Calculated properties

crystal, space group, experimental value, theory, calculated band gap [eV]
ferroelectric lithium metaniobate, R3c, "optical gap 3.78 eV (single crystal, indirect, non-reduced crystal, optical absorption)", WC, 3.5
SiH3Br, P21/c, -, r²SCAN+D4, 5.3
CsNa2Sb, Pmmn, -, HSE06 hybrid DFT, 0.9
Rb₂Pd₃S₄, Fddd, -, HSE06 hybrid DFT, 2.3